DFT results

Formula, Space group, System, Functional, Remark, Result
low quartz (O₂Si), -, H–As defect pair (Hᵢ–As_Si), DFT-HSE06, As_Si–H_i(+2) is lower with its parts further apart; shallow levels aren't counted, highest charge state in which the defect is stable 2 e
cubic Y2O3, Ia-3, Ca on Y's site next to Hf on Y's site, DFT-HSE06, shallow levels aren't counted, highest charge state in which the defect is stable 1 e; most negative stable charge state -1 e
ordered Hf₀.₅Zr₀.₅O₂, "Pc, #7", "Sr–Mg defect pair (SrHf–MgHf), an ordered alloy", DFT-HSE06, the host may rearrange around Mg_Hf–Sr_Hf(+2); shallow levels aren't counted, highest charge state in which the defect is stable 2 e
CuAu-I ordered In₀.₅Ga₀.₅As, "P4̄m2, #115", "vacancy–Si defect pair (VGa–SiGa), an ordered alloy", DFT-HSE06, Si_Ga–v_Ga can rearrange into a lower defect; shallow levels aren't counted, highest charge state in which the defect is stable -1 e